First-principles data

We ran DD-r²SCANH on β-Ga$_2$Se$_3$ ((001) plane strained biaxially by +0.8%) and found that its calculated bandgap energy is 2.41 eV. In the lab, unstrained Ga2Se3 (β, Cc) shows a band gap of 1.98 eV (300 K, electrical). When cubic BeCd$_3$S$_4$ in P$\bar{4}$3m, No. 215 is calculated with r²SCAN, the phonon frequency ω of the mode with the highest Raman intensity is 88 1/cm, the percentage share of the strongest Raman line in the spectrum's area is 46, the scattering efficiency of the strongest Raman line is 570 ×10⁻⁹ per cm per sr, the Raman scattering efficiency dS/dΩ summed over all modes is 1200 ×10⁻⁹ per cm per sr and the ⟨ε$_∞$⟩ is 5.42. We ran r²SCAN+rVV10 on monoclinic HoNd$_2$Rb$_3$Te$_6$ in C2/m, No. 12 and found that its Ho–Te nearest-neighbor distance is 3.09 angstrom, its Nd–Te nearest-neighbor distance is 3.18 angstrom and its Rb–Te nearest-neighbor distance is 3.60 angstrom. When monoclinic Ni$_4$WP$_{16}$ in C2/c, No. 15 is calculated with r²SCAN, the stiffness coefficient c$_{11}$ is 283 GPa, the stiffness coefficient c$_{12}$ is 78.3 GPa, the stiffness coefficient c$_{13}$ is 72.0 GPa, the stiffness coefficient c$_{22}$ is 237 GPa, the stiffness coefficient c$_{23}$ is 81.4 GPa and the stiffness coefficient c$_{33}$ is 274 GPa. We ran r²SCAN+rVV10 shifted to the HSE06 gap on monoclinic C$_{10}$H$_8$CaO$_{11}$Zn in P2/c, No. 13 and found that its direct absorption onset at α = 1 μm⁻¹ is 4.08 eV, its calculated onset–gap separation (E$_{onset}$ − E$_{gap}$) is 0.08 eV, its direct absorption onset at α = 10 μm⁻¹ is 4.26 eV, its absorption coefficient at 589 nm from direct transitions is 0.00 per μm and its ideal PCE at 0.5 μm absorber thickness (direct transitions only) is 0.0 %. We ran r²SCAN on tetragonal Al$_2$TiHf in P4/mmm, No. 123 and found that its volume-specific absorption cross-section σ$_{abs}$/V of a small sphere in H₂O (400–700 nm) is 16 μm²/μm³ and its volume-specific absorption cross-section σ$_{abs}$/V of a small sphere in H₂O (700–1350 nm) is 6.8 μm²/μm³. When orthorhombic SnICl in Pnma, No. 62 is calculated with r²SCAN and r²SCAN+rVV10, the frequency of the highest polar LO mode is 248 1/cm. We ran r²SCAN on rhombohedral Ga$_2$V$_3$Ti$_3$ in R32, No. 155 and found that its main component V$_{zz}$ of the EFG tensor at Ti is 3.67 ×10²¹ V/m², its EFG asymmetry parameter η at the Ti site is 0.13, its Ti NQCC (absolute value) is 21.9 MHz, its highest nuclear quadrupole resonance frequency of titanium is 4.69 MHz, its main component V$_{zz}$ of the EFG tensor at V is 3.62 ×10²¹ V/m² and its EFG asymmetry parameter η at the V site is 0.36. We ran r²SCAN+U on tetragonal Cu$_2$La$_2$O$_5$ in P4$_2$/m, No. 84 and found that its main component V$_{zz}$ of the EFG tensor at La is -9.66 ×10²¹ V/m², its EFG asymmetry parameter η at the La site is 0.55, its La NQCC (absolute value) is 48.1 MHz, its highest nuclear quadrupole resonance frequency of lanthanum is 9.98 MHz, its main component V$_{zz}$ of the EFG tensor at Cu is -3.21 ×10²¹ V/m² and its EFG asymmetry parameter η at the Cu site is 0.09. When orthorhombic UScS$_3$ in Cmcm, No. 63 is calculated with r²SCAN, the U spin moment magnitude (with SOC) is 2.30 Bohr magnetons. We ran r²SCAN+U+rVV10 on tetragonal FeCoCl$_4$ in P$\bar{4}$2c, No. 112 and found that its saturation magnetic polarisation J$_s$ is 0.079 T. We ran r²SCAN+SOC on the point defect Hf$_{Al}$ (q = 0) (site 2 of 2) in orthorhombic Al$_3$Au$_2$RhZrHf$_2$ in Amm2, No. 38 (36-atom cell, μ$_i$ = μ$_i$(pure element)) (remark: doubtful: it includes the strain energy of another functional's geometry) and found that its E$_f$ is 1.33 eV. When hexagonal Pd$_5$Ca in P6/mmm, No. 191 is calculated with r²SCAN, the interband part of Im ε(ω) at a photon energy of 0.5 eV is 38, the interband part of Im ε(ω) at a photon energy of 0.75 eV is 38, the interband part of Im ε(ω) at a photon energy of 1 eV is 50, the interband part of Im ε(ω) at a photon energy of 1.25 eV is 41, the interband part of Im ε(ω) at a photon energy of 1.5 eV is 27 and the interband part of Im ε(ω) at a photon energy of 2 eV is 16. We ran r²SCAN on orthorhombic RuFeSc in Imma, No. 74 and found that its average Bader volume per Sc atom is 11.0 Å³, its average Bader volume per Fe atom is 14.8 Å³ and its average Bader volume per Ru atom is 21.0 Å³. When the point defect Cl$_{i}$ in monoclinic CdCu$_2$GeTe$_2$S$_2$ in C2, No. 5 is calculated with r²SCAN, against HSE06's band edges, the E$_C$ − E$_D$ is 0.70 eV, the acceptor ionization energy ΔE$_A$ from the valence band edge is 0.70 eV and the depth of the defect's deepest level from the nearer band edge is 0.35 eV. When the point defect Mg$_{Ga}$ in tetragonal GaCd$_2$AgSe$_4$ in I$\bar{4}$2m, No. 121 is calculated with r²SCAN+rVV10 with HSE06 band edges (remark: further charges may be stable), the (0/1-) acceptor level above the valence band is 0.32 eV and the (0/1-) acceptor level below the conduction band is 1.13 eV. When cubic Au$_3$Lu$_3$Sb$_4$ in I$\bar{4}$3d, No. 220 is calculated with r²SCAN, the K/μ is 2.18, the longitudinal wave velocity is 3.58 km s⁻¹, the v$_t$ is 1.91 km s⁻¹, the mean sound speed is 2.13 km s⁻¹, the Debye temperature is 222 K and the minimum phonon thermal conductivity is 0.50 W/m-K. When the point defect Sb$_{Te}$ in orthorhombic BaTeS$_3$ in Pnma, No. 62 is calculated with HSE06 (remark: further charges may be stable), the (1+/1-) transition level above the valence band is 0.95 eV and the (1+/1-) transition level below the conduction band is 1.73 eV. When monoclinic NbSeCl$_3$ in P2/c, No. 13 is calculated with evGW0, the calculated bandgap energy is 2.43 eV. When the point defect N$_{S}$ in high-temperature GeS$_2$ (4e (0.07, 0.17, 0.6)) is calculated with r²SCAN+rVV10 with HSE06 band edges, the zero-phonon line (ZPL) for electron capture at q = 0 is 2.11 eV, the E$_{rel}$ (e⁻ capture at q = 0) is 0.55 eV, the ⟨ħω⟩ (e⁻ capture, initial q = 0) is 43 meV, the lower bound on the HR factor for electron capture at charge 0 is 12.7, the classical ΔE$_b$ for nonradiative electron capture at charge 0 is 1.12 eV and the PL peak position for radiative electron capture by the 0 charge state is 1.56 eV. When conduction-band electrons in cubic LiSbF$_4$ in P2$_1$3, No. 198 is calculated with HSE06 + SOC, the 900 K Seebeck coefficient when doped to 1e+18 carriers per cubic centimeter is -816 μV K⁻¹, the 900 K Seebeck coefficient when doped to 1e+19 carriers per cubic centimeter is -618 μV K⁻¹, the 900 K Seebeck coefficient when doped to 1e+20 carriers per cubic centimeter is -419 μV K⁻¹ and the 900 K Seebeck coefficient when doped to 1e+21 carriers per cubic centimeter is -216 μV K⁻¹. When cubic IrZnBa$_2$O$_6$ in Fm$\bar{3}$m, No. 225 is calculated with r²SCAN (remark: without LO-TO splitting), the top zone-centre optical mode is 731 1/cm. When monoclinic Au$_2$Cr in C2/m, No. 12 is calculated with r²SCAN, the slope of ln(magnetic moment) vs. ln(volume) is 0.41 and the bulk modulus of elasticity is 129 GPa. When hexagonal ZnS in P6$_3$mc, No. 186 is calculated with HSE06, without spin-orbit coupling, the calculated photodiode band gap is 3.29 eV. When monoclinic Sn$_2$Pd$_3$Ca$_2$ in C2/m, No. 12 is calculated with r²SCAN, the volume per atom is 21.9 A^3/atom. When conduction-band electrons in monoclinic KBPO$_4$F in Cc, No. 9 is calculated with HSE06 + SOC, the 300 K Seebeck coefficient when doped to 1e+18 carriers per cubic centimeter is -421 μV K⁻¹, the 300 K Seebeck coefficient when doped to 1e+19 carriers per cubic centimeter is -228 μV K⁻¹ and the 300 K Seebeck coefficient when doped to 1e+20 carriers per cubic centimeter is -71 μV K⁻¹. We ran r²SCAN on EuZn2As2 in P-3m1 and found that its CIELAB lightness is 69, its CIELAB a* is -4, its b* value is -2 and its C* is 5. When NbSe5 in Cmcm is calculated with r²SCAN, the mean interband contribution to Im ε between 800 and 2500 nm is 20.7, the mean absorption cross section per unit volume of a small sphere in water at wavelengths from 700 to 1350 nm is 5.6 μm² per μm³ and the mean absorption cross section per unit volume of a small sphere in water at wavelengths from 400 to 700 nm is 16.6 μm² per μm³. We ran r²SCAN on Ca4HfAs4 in C2/m and found that its density ρ is 4.51 g/cm3, its formation energy ΔE$_{cp}$ relative to the most competing phases is 87 meV atom⁻¹ and its E$_{coh}$ is 4.19 eV atom⁻¹. When trigonal RhPdTeO$_6$ in P$\bar{3}$1c, No. 163 is calculated with HSE06, the calculated bandgap energy is 0.64 eV. We ran PBEsol+DMFT on Ca2PdPtO6 in P312 and found that its largest long-lived d-shell local moment in the paramagnetic state is 0.000 Bohr magnetons and its largest equal-time local magnetic moment of any d shell is 1.103 Bohr magnetons. We ran r²SCAN on Y3Cu4Ge2Si2 in Immm and found that its Fermi-level density of states is 0.20 per eV per atom.